When V8Mn12C5 in Pmmm is calculated with r²SCAN, the unit cell volume is 307.0 Å³ and the number of formula units Z is 1.
We ran r2SCANh on Mg<sub>8</sub>Cd<sub>8</sub>O<sub>15</sub>Se in P1 and found that its cell volume V is 375.4 Å³ and its number of atoms in the cell is 32.